Calculated properties

[r2SCAN+rVV10] Y3Zn2Al (space group P-3m1): unit cell volume (12 atoms) = 272.9 Å³
[r2SCAN+D3(BJ)] Hg4Br3Cl3I2 (space group Fmm2): unit cell volume = 1576 Å³, number of atoms in the cell = 48
[r2SCAN+rVV10] Hf2AuNiCu2In2 (space group P-4m2): unit cell volume (8 atoms) = 131.0 Å³
[SevenNet-l3i5 (machine-learned potential)] ScTiTa2O8 (space group P2): unit cell volume = 140.8 Å³, number of atoms in the cell = 12
[SevenNet-l3i5 (machine-learned potential)] ScN (space group P63/mmc): unit cell volume = 47.15 Å³, number of formula units Z = 2
[DFT-PBEsol] Cr3NiSb4 (space group P-3m1): unit cell volume (Z = 1) = 149.7 Å³, volume per atom = 18.72 Å³
[SevenNet-0 (machine-learned potential)] Hf2TiN (space group P63/mmc): unit cell volume = 130.4 Å³, number of formula units Z = 2
[r2SCAN+U] La3MoO6 (space group R-3): unit cell volume (hexagonal axes) = 991.2 Å³, number of formula units Z = 6